ZrHfSiGe (Pmn2₁, no. 31); PET-MAD-S 1.6 (machine-learned potential); volume of the unit cell 142.8 Å³; number of formula units Z 2